DFT results

Calculations on Hg4MgSTe4 (Imm2) with SOGGA11 yield a volume of the conventional unit cell (20 atoms) of 715.7 Å³. Calculations on BiSm3O6 (Ia-3) with DFT-r2SCAN yield a cell volume V of 1322 Å³ and a number of atoms in the cell of 80. With DFT-r2SCAN, we obtain for Zn2Sn2AsBi2Sb (P1) a cell volume V of 250.5 Å³ and a number of formula units Z of 1. With SevenNet-0 (machine-learned potential), we obtain for CdBeGe2As4 (I-4) a cell volume of 369.6 Å³ and a number of atoms in the cell of 16. Calculations on Ru2Sr (Fd-3m) with DFT-r2SCAN yield a volume of the unit cell (24 atoms) of 466.3 Å³ and a volume per atom of 19.43 Å³. Calculations on Ni2PtFe (Pmm2) with SevenNet-0 (machine-learned potential) yield a conventional cell volume of 49.22 Å³ and a number of atoms in the cell of 4. Calculations on TiBrCl (Fddd) with DFT-PBE yield a cell volume V of 1087 Å³ and a number of atoms in the cell of 48. With DFT (LDA), we obtain for rock-salt gallium monophosphide (Fm-3m) a cell volume of 129.0 Å³ and a number of atoms in the cell of 8. With HISS, we obtain for YLaAsSb (R3m) a cell volume V (hexagonal axes, 12 atoms) of 355.0 Å³. With rVV10, we obtain for SnZrHfS2Te3Se (Cm) a unit cell volume (18 atoms) of 523.0 Å³. With DFT-PBEsol, we obtain for Zn2Ni3CdMg2 (Immm) a cell volume V (Z = 2) of 219.4 Å³. Calculations on SnSi3Ge4 (P3m1) with DFT-PBEsol yield a conventional cell volume of 184.3 Å³ and a number of formula units Z of 1.